According to HSE06+D3, Bi2LaO4I in P4/mmm has a unit-cell volume (Z = 1) of 148.2 Å³.
According to r2SCAN+rVV10, Bi2Pt3Se2 in I213 has a unit cell volume (28 atoms) of 626.6 Å³.
According to r2SCAN+rVV10, GaKI2Br2 in Cc has a unit cell volume (24 atoms) of 929.0 Å³ and a volume per atom of 38.71 Å³.
At the r2SCAN level, WSnCu6Se4S4 in Imm2 shows a unit cell volume of 674.3 Å³, a number of atoms in the cell of 32 and a volume per atom of 21.07 Å³.
At the r2SCAN level, AlB2 in P6/mmm shows a unit cell volume of 25.36 Å³ and a number of formula units Z of 1.
According to r2SCAN, SnCu2MgSe4 in Pmn21 has a cell volume V (16 atoms) of 384.6 Å³ and a volume per atom of 24.04 Å³.
At the MACE-MPA-0 (machine-learned potential) level, BiCe2O2 in I4/mmm shows a unit-cell volume of 212.3 Å³ and a number of atoms in the cell of 10.
According to PBE, GaOs in Pm-3m has a volume of the unit cell of 28.28 Å³ and a number of atoms in the cell of 2.
According to HSE06, TiBaSi3O9 in P-6c2 has a conventional cell volume of 374.9 Å³ and a number of formula units Z of 2.
According to PBE, PtZrGe2 in Pmn21 has a unit cell volume (Z = 2) of 144.5 Å³.
According to r2SCAN+D3, K4HgP2 in R-3m has a unit cell volume (hexagonal axes) of 730.2 Å³ and a number of formula units Z of 3.
According to HSE06, Mg6Ge2C3 in Immm has a volume of the unit cell of 403.3 Å³, a number of atoms in the cell of 22 and a volume per atom of 18.33 Å³.
According to CHGNet 0.3.0 (machine-learned potential), FeN in I4/mmm has a volume of the unit cell (Z = 2) of 33.73 Å³ and a volume per atom of 8.431 Å³.
At the r2SCAN level, HfZn2Al5 in C2/m shows a conventional cell volume of 264.6 Å³ and a number of atoms in the cell of 16.
At the PBE level, CuCoLa2Sb4 in P-4m2 shows a unit cell volume of 199.4 Å³ and a number of formula units Z of 1.
At the r2SCAN level, η-Sn4Au in Ccce shows a conventional cell volume (Z = 4) of 509.1 Å³.
At the r2SCAN level, BiIn7 in I4/mmm shows a unit-cell volume of 437.6 Å³, a number of atoms in the cell of 16 and a volume per atom of 27.35 Å³.
At the CHGNet 0.3.0 (machine-learned potential) level, GeSiO4 in P321 shows a volume of the conventional unit cell of 204.5 Å³, a number of atoms in the cell of 12 and a volume per atom of 17.04 Å³.
At the PBEsol level, Cu3S2Cl2 in I213 shows a unit cell volume (28 atoms) of 561.4 Å³.
At the SCAN level, B2 RuTa shows a unit cell volume (2 atoms) of 31.01 Å³ and a volume per atom of 15.50 Å³.
At the r2SCAN level, LuB12 in Fm-3m shows a unit cell volume (52 atoms) of 412.2 Å³.
According to r2SCAN+rVV10, Mg6Se5S in C2/m has a conventional cell volume (Z = 2) of 475.7 Å³.
According to PBEsol, Ba2CaRuFe2O9 in P-3m1 has a unit cell volume of 175.7 Å³ and a number of formula units Z of 1.
According to r2SCAN+rVV10, β-ThCl4 has a cell volume (20 atoms) of 540.4 Å³.